Sr2ScAsS2 [I4/mmm] was studied in hybrid DFT (HSE06), where its unit cell volume (12 atoms) equals 298.8 Å³.
Within r2SCAN+U, Eu2CrO3 [#71] is found to have a unit cell volume (Z = 2) of 170.0 Å³.
Within PET-OMat-S (machine-learned potential), Nb3TiC2N2 [#25] is found to have a unit cell volume (Z = 1) of 87.90 Å³.
ThSbSe [#129] was studied in DFT (r2SCAN), where its unit cell volume equals 161.7 Å³ and its number of atoms in the cell equals 6.
Within MACE-MPA-0 (machine-learned potential), LiScIrSb [F-43m] is found to have a unit cell volume of 267.2 Å³ and a number of atoms in the cell of 16.
Mg3Cd3As4 [P-42m] was studied in DFT-PBEsol, where its unit cell volume (10 atoms) equals 243.0 Å³.
Within DFT (LDA), MgZnSSe [#25] is found to have a unit cell volume of 88.37 Å³, a number of formula units Z of 1 and a volume per atom of 22.09 Å³.
Within DFT-PBEsol, Ca3RhC4 [#12] is found to have a unit cell volume (Z = 2) of 250.0 Å³.
fcc germanium was studied in GFN1-xTB (tight binding), where its unit cell volume equals 74.14 Å³ and its number of atoms in the cell equals 4.
Ga [P-1] was studied in DFT (r2SCAN), where its unit cell volume equals 54.45 Å³ and its number of atoms in the cell equals 3.
Within DFT-PBEsol, sphalerite zinc selenide is found to have a unit cell volume (Z = 4) of 179.2 Å³.
Within DFT-PBEsol, L12 HfIr3 is found to have a unit cell volume of 60.40 Å³ and a number of atoms in the cell of 4.
Within PET-OMAD-S+D3(BJ) (machine-learned potential), In2S3 [R-3c] is found to have a unit cell volume (hexagonal axes) of 641.3 Å³, a number of formula units Z of 6 and a volume per atom of 21.38 Å³.
Ni3Pt3Rh4Ir2O18 [#143] was studied in r2SCAN+U, where its unit cell volume (Z = 1) equals 318.6 Å³ and its volume per atom equals 10.62 Å³.
Within DFT (r2SCAN), epsilon-tricopper antimonide is found to have a unit cell volume (8 atoms) of 116.7 Å³ and a volume per atom of 14.59 Å³.
Within SevenNet-l3i5 (machine-learned potential), europium [#194] is found to have a unit cell volume of 86.74 Å³ and a number of atoms in the cell of 2.
ordered Zr0.5Ti0.5O2 [#29] was studied in DFT (r2SCAN), where its unit cell volume (24 atoms) equals 261.8 Å³.
Within DFT-PBEsol, Rh8IrAg3Zn12 [#139] is found to have a unit cell volume (Z = 2) of 648.0 Å³.
Within DFT (r2SCAN), Ac2MgSiO6 [#225] is found to have a unit cell volume of 466.8 Å³, a number of formula units Z of 4 and a volume per atom of 11.67 Å³.
Ga2Al2N3P [#6] was studied in PET-OMAD-S (machine-learned potential), where its unit cell volume (Z = 1) equals 103.4 Å³ and its volume per atom equals 12.92 Å³.
Within PBE+D3(BJ), Al4PAs3 [#115] is found to have a unit cell volume of 177.3 Å³ and a number of formula units Z of 1.
InGa5P2As4 [#6] was studied in PET-OMAD-S (machine-learned potential), where its unit cell volume equals 272.1 Å³, its number of atoms in the cell equals 12 and its volume per atom equals 22.68 Å³.
Cd5ZnS2Te4 [P3m1] was studied in r2SCAN+SOC, where its unit cell volume equals 367.6 Å³, its number of atoms in the cell equals 12 and its volume per atom equals 30.63 Å³.
lutetium niobate [#12] was studied in hybrid DFT (HSE06), where its unit cell volume equals 354.3 Å³, its number of atoms in the cell equals 24 and its volume per atom equals 14.76 Å³.